DFT-LDA gives Cu2Te in P-3m1 a total magnetic moment of 0.00 μB per formula unit.
r2SCAN+rVV10 predicts that CsScSn2O6 in Immm has a magnetic moment of 0.00 μB/formula unit.
DFT-LDA predicts that Co3Pd2 in P-3m1 has a total magnetization of 0.00 μB per formula unit.
r2SCAN+U+rVV10 gives Mn2VBr6 in C2/m a magnetic moment per formula unit of 0.00 μB.
AM05 gives MnCo2Ga3 in P4/mmm (remark: other calculations of this phase find no net moment) a magnetic moment of 2.34 μB per formula unit.
r2SCAN meta-GGA predicts that ScMo6As2Se6 in R-3 has a net moment per formula unit of 0.00 μB.
PBE+U predicts that SrTlMnO3 in Cmce (remark: another spin order may be lower) has a total spin moment of 4.00 μB/formula unit.
DFT (PBEsol) gives Fe5Co4Ni in P4/mmm (remark: another spin order may be lower) a net moment per formula unit of 21.24 μB.
r2SCAN meta-GGA gives FePd2Ag in P4/mmm (remark: other calculations of this phase find no net moment) a net moment of 3.89 μB/formula unit.
DFT (PBEsol) predicts that FeCo7 in Cmm2 (remark: another spin order may be lower) has a total spin moment of 13.64 μB per formula unit.
M06-SX gives TaCo2Al in Fm-3m a magnetic moment of 2.00 μB/formula unit.
DFT (PBE) gives MnCo2Ni in Pmm2 (remark: another spin order may be lower) a total magnetic moment per formula unit of 5.55 μB.